First-principles data

r²SCAN+U+rVV10 run on PuVCl6 (C2/m, #12) finished: average QTAIM atomic volume of Pu = 19.5 Å³, average QTAIM atomic volume of V = 9.8 Å³, average QTAIM atomic volume of Cl = 29.5 Å³
r²SCAN run on BaAuAlGe2 (I4mm) finished: average QTAIM atomic volume of Ba = 25.3 Å³, average QTAIM atomic volume of Au = 28.1 Å³, average QTAIM atomic volume of Al = 11.7 Å³, average QTAIM atomic volume of Ge = 24.2 Å³
r²SCAN+rVV10 run on RbBiGeSe3 (P2_1/m, #11) finished: average QTAIM atomic volume of Rb = 28.2 Å³, average QTAIM atomic volume of Bi = 22.9 Å³, average QTAIM atomic volume of Ge = 19.5 Å³, average QTAIM atomic volume of Se = 36.6 Å³
r²SCAN+rVV10 run on Ge3AsTe6 (P21/m) finished: average QTAIM atomic volume of Ge = 19.9 Å³, average QTAIM atomic volume of As = 24.3 Å³, average QTAIM atomic volume of Te = 34.1 Å³